Crystal  Symmetry  Theory  Undoped carriers of each sign (900 K) [per cm³]
Cu₂SiO₃  Cmc2₁  r2SCAN + SOC  9.6e+15